{"compound": "SnPt2Np2", "space_group": "#127", "method": "PBEsol", "volume of the conventional unit cell (10 atoms) [Å³]": 212.7, "volume per atom [Å³]": 21.27}